First-principles data

When Ti3HfP2 (I4mm) is calculated with DFT-r2SCAN (remark: metallic, and in good metals electrons carry most of the heat), the electronic thermal conductivity LσT at 300 K (Wiedemann–Franz) is 35 W/m-K, the bulk/shear modulus ratio is 1.80, the speed of sound (longitudinal) is 6.40 km/s, the speed of sound (transverse waves) is 3.61 km/s, the average sound speed v_avg is 4.02 km/s, the Θ_D is 481 K and the minimum lattice contribution to the thermal conductivity is 1.2 W/m-K.
When Ti2Ge3Si (Pmma) (at 300 K) is calculated with DFT-r2SCAN (remark: metallic, and in good metals electrons carry most of the heat; the lattice part leaves out scattering by electrons, so may be too high), the electronic thermal conductivity LσT at 300 K (Wiedemann–Franz) is 31 W/m-K, the lattice thermal conductivity is 13 W/m-K, the isotopically pure κ_ph is 14 W/m-K, the lattice thermal conductivity at a grain size of 100 nm is 8.2 W/m-K, the lattice thermal diffusivity α_L is 5.4 mm²/s, the isochoric heat capacity Cv is 2.42 MJ/(m³ K) and the heat-capacity-weighted relative anharmonic linewidth (% of phonon frequency) is 0.67.
We ran r2SCAN+rVV10 on RhPdSe4 (P2/m) (remark: metallic, and in good metals electrons carry most of the heat) and found that its electronic part of the thermal conductivity (WF law, r2SCAN, 300 K) is 30 W/m-K, its bulk/shear modulus ratio is 2.47, its speed of sound (longitudinal) is 3.76 km/s, its speed of sound (transverse waves) is 1.93 km/s, its average sound speed v_avg is 2.16 km/s, its Θ_D is 238 K and its minimum lattice contribution to the thermal conductivity is 0.58 W/m-K.
When AlCu4 (P213) (at 300 K) is calculated with DFT-r2SCAN (remark: metallic, and in good metals electrons carry most of the heat; the lattice part leaves out scattering by electrons, so may be too high), the electronic thermal conductivity LσT at 300 K (Wiedemann–Franz) is 43 W/m-K, the lattice thermal conductivity is 2.0 W/m-K, the isotopically pure κ_ph is 2.0 W/m-K, the lattice thermal conductivity at a grain size of 100 nm is 1.6 W/m-K, the lattice thermal diffusivity α_L is 0.64 mm²/s, the isochoric heat capacity Cv is 3.14 MJ/(m³ K) and the heat-capacity-weighted relative anharmonic linewidth (% of phonon frequency) is 2.3.
When Zn3LaSi (I4mm) is calculated with DFT-r2SCAN (remark: metallic, and in good metals electrons carry most of the heat), the electronic thermal conductivity LσT at 300 K (Wiedemann–Franz) is 31 W/m-K, the bulk/shear modulus ratio is 1.49, the speed of sound (longitudinal) is 5.01 km/s, the speed of sound (transverse waves) is 2.98 km/s, the average sound speed v_avg is 3.30 km/s, the Θ_D is 370 K and the minimum lattice contribution to the thermal conductivity is 0.86 W/m-K.
We ran DFT-r2SCAN on CuPt2W (P4/mmm) (remark: metallic, and in good metals electrons carry most of the heat) and found that its electronic thermal conductivity LσT at 300 K (Wiedemann–Franz) is 66 W/m-K, its bulk/shear modulus ratio is 2.23, its speed of sound (longitudinal) is 4.65 km/s, its speed of sound (transverse waves) is 2.46 km/s, its average sound speed v_avg is 2.75 km/s, its Θ_D is 337 K and its minimum lattice contribution to the thermal conductivity is 0.90 W/m-K.
We ran DFT-r2SCAN on Rh4Mg8B (Fd-3m) (remark: metallic, and in good metals electrons carry most of the heat) and found that its electronic thermal conductivity LσT at 300 K (Wiedemann–Franz) is 23 W/m-K, its bulk/shear modulus ratio is 2.69, its speed of sound (longitudinal) is 5.20 km/s, its speed of sound (transverse waves) is 2.59 km/s, its average sound speed v_avg is 2.91 km/s, its Θ_D is 335 K and its minimum lattice contribution to the thermal conductivity is 0.87 W/m-K.
We ran DFT-r2SCAN on NbHfB2 (Amm2) (remark: metallic, and in good metals electrons carry most of the heat) and found that its electronic thermal conductivity LσT at 300 K (Wiedemann–Franz) is 52 W/m-K, its bulk/shear modulus ratio is 1.24, its speed of sound (longitudinal) is 6.93 km/s, its speed of sound (transverse waves) is 4.32 km/s, its average sound speed v_avg is 4.76 km/s, its Θ_D is 617 K and its minimum lattice contribution to the thermal conductivity is 1.6 W/m-K.
When Al4CoSc2Si2 (I4/mmm) is calculated with DFT-r2SCAN (remark: metallic, and in good metals electrons carry most of the heat), the electronic thermal conductivity LσT at 300 K (Wiedemann–Franz) is 36 W/m-K, the bulk/shear modulus ratio is 1.50, the speed of sound (longitudinal) is 7.67 km/s, the speed of sound (transverse waves) is 4.56 km/s, the average sound speed v_avg is 5.05 km/s, the Θ_D is 591 K and the minimum lattice contribution to the thermal conductivity is 1.4 W/m-K.
We ran DFT-r2SCAN on InMg2 (P-62m) (remark: metallic, and in good metals electrons carry most of the heat) and found that its electronic thermal conductivity LσT at 300 K (Wiedemann–Franz) is 56 W/m-K, its bulk/shear modulus ratio is 4.34, its speed of sound (longitudinal) is 3.88 km/s, its speed of sound (transverse waves) is 1.63 km/s, its average sound speed v_avg is 1.84 km/s, its Θ_D is 194 K and its minimum lattice contribution to the thermal conductivity is 0.50 W/m-K.
We ran DFT-r2SCAN on ditungsten nitride (P63/mmc) (remark: metallic, and in good metals electrons carry most of the heat) and found that its electronic thermal conductivity LσT at 300 K (Wiedemann–Franz) is 33 W/m-K, its bulk/shear modulus ratio is 2.66, its speed of sound (longitudinal) is 5.68 km/s, its speed of sound (transverse waves) is 2.84 km/s, its average sound speed v_avg is 3.19 km/s, its Θ_D is 413 K and its minimum lattice contribution to the thermal conductivity is 1.2 W/m-K.
When CaLaCuAg (F-43m) is calculated with DFT-r2SCAN (remark: metallic, and in good metals electrons carry most of the heat), the electronic thermal conductivity LσT at 300 K (Wiedemann–Franz) is 25 W/m-K, the bulk/shear modulus ratio is 2.37, the speed of sound (longitudinal) is 3.68 km/s, the speed of sound (transverse waves) is 1.91 km/s, the average sound speed v_avg is 2.14 km/s, the Θ_D is 219 K and the minimum lattice contribution to the thermal conductivity is 0.49 W/m-K.
We ran DFT-r2SCAN on AlWV (P3m1) (remark: metallic, and in good metals electrons carry most of the heat) and found that its electronic thermal conductivity LσT at 300 K (Wiedemann–Franz) is 53 W/m-K, its bulk/shear modulus ratio is 2.11, its speed of sound (longitudinal) is 5.85 km/s, its speed of sound (transverse waves) is 3.16 km/s, its average sound speed v_avg is 3.52 km/s, its Θ_D is 428 K and its minimum lattice contribution to the thermal conductivity is 1.1 W/m-K.
When Ag2Pd (C2/m) is calculated with DFT-r2SCAN (remark: metallic, and in good metals electrons carry most of the heat), the electronic thermal conductivity LσT at 300 K (Wiedemann–Franz) is 360 W/m-K, the bulk/shear modulus ratio is 3.21, the speed of sound (longitudinal) is 4.07 km/s, the speed of sound (transverse waves) is 1.91 km/s, the average sound speed v_avg is 2.15 km/s, the Θ_D is 252 K and the minimum lattice contribution to the thermal conductivity is 0.68 W/m-K.
We ran DFT-r2SCAN on SnNb2Ta (Ama2) (remark: metallic, and in good metals electrons carry most of the heat) and found that its electronic thermal conductivity LσT at 300 K (Wiedemann–Franz) is 4.4 W/m-K, its bulk/shear modulus ratio is 4.75, its speed of sound (longitudinal) is 4.59 km/s, its speed of sound (transverse waves) is 1.86 km/s, its average sound speed v_avg is 2.11 km/s, its Θ_D is 237 K and its minimum lattice contribution to the thermal conductivity is 0.66 W/m-K.
We ran r2SCAN+rVV10 on RuCaB (P4/nmm) (remark: metallic, and in good metals electrons carry most of the heat) and found that its electronic part of the thermal conductivity (WF law, r2SCAN, 300 K) is 37 W/m-K, its bulk/shear modulus ratio is 1.52, its speed of sound (longitudinal) is 4.57 km/s, its speed of sound (transverse waves) is 2.70 km/s, its average sound speed v_avg is 2.99 km/s, its Θ_D is 323 K and its minimum lattice contribution to the thermal conductivity is 0.73 W/m-K.